Calculated properties

H1 Rb3 Te1 (Pm-3m), on the lattice of K3TeH / RS-DDH / calculated energy band gap: 4.34 eV
Sb1 Si1 Zr1 (P4/nmm) / r2SCAN / EFG tensor eigenvalue V_zz for Sb: 6.77 ×10²¹ V/m² / antimony electric field gradient (EFG) asymmetry parameter: 0.00 / size of the Sb NMR quadrupolar coupling C_Q: 88.9 MHz / max. NQR freq. (Sb): 26.7 MHz
BaY2CuO5 (Pnma), (100) surface, ending in YO2 over BaO / r2SCAN / surface energy per unit area: 1.26 J/m²
Ge2 S1 Se2 Te1 (P3m1) / rVV10 / formation energy per atom: -0.09 eV/atom